Within r²SCAN+U, Cr1 O3 Sc1 in Pnma, no. 62 is found to have a vibrational entropy at 50 K of 2.5 J/(mol K), a vibrational entropy at 100 K of 13.0 J/(mol K), a vibrational entropy at 200 K of 46.0 J/(mol K), a vibrational entropy at 298 K of 78.0 J/(mol K), a vibrational entropy at 600 K of 151.0 J/(mol K) and a vibrational entropy at 1000 K of 211.5 J/(mol K).